At the PET-OMat-S (machine-learned potential) level, Nb$_2$CoSi$_3$ [Cmmm, no. 65] shows a volume of the unit cell of 172.7 Å³ and a number of formula units Z of 2.
At the DFT (r2SCAN) level, sodium orthothiostannate (Na$_4$SnS$_4$) [P$\bar{4}$2$_1$c, no. 114] shows a volume of the unit cell of 426.8 Å³, a number of atoms in the cell of 18 and a volume per atom of 23.71 Å³.
At the DFT (r2SCAN) level, Sc$_3$GaN$_4$ [Pmmn, no. 59] shows a volume of the unit cell of 174.3 Å³ and a number of formula units Z of 2.
According to vdW-DF-cx, SnBiSbTe$_4$ [R3m, no. 160] has a volume of the unit cell (hexagonal axes) of 698.4 Å³, a number of formula units Z of 3 and a volume per atom of 33.26 Å³.
According to DFT (r2SCAN), SrInO$_2$(NO$_2$) [P2$_1$/c, no. 14] has a volume of the unit cell (Z = 8) of 776.2 Å³.
According to GAM, V$_2$Sn [I4/mmm, no. 139] has a volume of the unit cell of 94.72 Å³, a number of atoms in the cell of 6 and a volume per atom of 15.79 Å³.
According to DFT (PBEsol), LaCd [R$\bar{3}$m, no. 166] has a volume of the unit cell (hexagonal axes, 6 atoms) of 172.6 Å³.
At the PBE+D3(BJ) level, PbC$_7$ [P$\bar{6}$m2, no. 187] shows a volume of the unit cell (Z = 1) of 103.5 Å³.